With DFT (r2SCAN), we obtain for Ag2P2O7 (C2/m) a volume of the unit cell (22 atoms) of 278.5 Å³. With DFT (r2SCAN), we obtain for Zn (P63/mmc) a volume of the unit cell of 58.68 Å³, a number of atoms in the cell of 4 and a volume per atom of 14.67 Å³. Calculations on Ga2AlBP4 (I-42m) with PET-OMAD-S (machine-learned potential) yield a volume of the unit cell (16 atoms) of 282.4 Å³ and a volume per atom of 17.65 Å³. With DFT (r2SCAN), we obtain for Sm2CF2 (P-3m1) a volume of the unit cell (Z = 1) of 79.70 Å³. With DFT (r2SCAN), we obtain for VCoPt2 (P4/mmm) a volume of the unit cell of 55.12 Å³, a number of formula units Z of 1 and a volume per atom of 13.78 Å³. With DFT (r2SCAN), we obtain for MnRu5Ir6 (Cmmm) a volume of the unit cell (24 atoms) of 332.6 Å³. With DFT (r2SCAN), we obtain for InVO4 (Pnc2) a volume of the unit cell of 136.7 Å³, a number of atoms in the cell of 12 and a volume per atom of 11.39 Å³. Calculations on GaAlP2 (P-4m2) with hybrid DFT (HSE06) yield a volume of the unit cell (4 atoms) of 81.80 Å³. With SevenNet-l3i5 (machine-learned potential), we obtain for Ba4Hf3TiO12 (Amm2) a volume of the unit cell of 582.9 Å³ and a number of formula units Z of 2. Calculations on Lu (P63/mmc) with DFT (r2SCAN) yield a volume of the unit cell (2 atoms) of 58.32 Å³. Calculations on KAgCaSeS (P-1) with DFT (r2SCAN) yield a volume of the unit cell (10 atoms) of 303.1 Å³. With DFT (r2SCAN), we obtain for LaIrZn (Pnma) a volume of the unit cell (24 atoms) of 497.3 Å³.